Computed values

When tetragonal LaOI (lanthanum oxyiodide) (No. 129) is calculated with PBE+D3(BJ), the volume of the unit cell is 153.9 Å³ and the number of atoms in the cell is 6. When tetragonal TiAu2 (No. 139) is calculated with r2SCAN meta-GGA, the volume of the unit cell (Z = 2) is 101.4 Å³. When L10 CoPd is calculated with rSCAN, the volume of the unit cell (2 atoms) is 26.21 Å³. We ran DFT-LDA on CuPt-ordered InGaSb2 (No. 160) and found that its volume of the unit cell (hexagonal axes) is 369.3 Å³ and its number of formula units Z is 3. We ran r2SCAN meta-GGA on Hf3Pd2Te (I4/mmm) and found that its volume of the unit cell is 562.1 Å³ and its number of formula units Z is 4. We ran DFT (PBEsol) on AgCuBr2 (R-3m) and found that its volume of the unit cell (hexagonal axes) is 245.1 Å³ and its number of formula units Z is 3. When triclinic PdAs2 (palladium diarsenide) (No. 2) is calculated with r2SCAN+rVV10, the volume of the unit cell is 115.0 Å³, the number of formula units Z is 2 and the volume per atom is 19.17 Å³. We ran DFT (PBE) on rhombohedral PbGe (No. 160) and found that its volume of the unit cell (hexagonal axes) is 1023 Å³, its number of formula units Z is 15 and its volume per atom is 34.10 Å³. When orthorhombic V5Ru (No. 65) is calculated with r2SCAN+SOC, the volume of the unit cell (Z = 2) is 157.9 Å³. When orthorhombic lanthanum ferrite (No. 62) is calculated with B3LYP, the volume of the unit cell is 250.4 Å³ and the number of formula units Z is 4. When triclinic AgZn3GaS5 (No. 1) is calculated with HSE06 hybrid DFT, the volume of the unit cell (Z = 2) is 414.2 Å³ and the volume per atom is 20.71 Å³. We ran DFT (PBE) on trigonal VNb2N3 (No. 164) and found that its volume of the unit cell (12 atoms) is 121.6 Å³ and its volume per atom is 10.13 Å³. When AgAu4Sb (P-6m2) is calculated with DFT (PBE), the volume of the unit cell is 116.7 Å³, the number of formula units Z is 1 and the volume per atom is 19.44 Å³. When monoclinic Cd3HgTe4 (No. 8) is calculated with DFT (PBEsol), the volume of the unit cell is 551.7 Å³ and the number of formula units Z is 2. We ran PBE+D3(BJ) on triclinic SbI3Cl2F6 (No. 2) and found that its volume of the unit cell is 305.8 Å³, its number of formula units Z is 1 and its volume per atom is 25.48 Å³. When hexagonal Sc6MnBi2 (No. 189) is calculated with r2SCAN meta-GGA, the volume of the unit cell (9 atoms) is 214.1 Å³.